Task: estimate the r²SCAN+rVV10 with independent particles and HSE06's gap, at long wavelengths result for RbKTe2 (rubidium potassium telluride) [P-62m, No. 189].
Answer: long-wave birefringence by independent particles 0.740 and long-wave refractive index by independent particles 2.13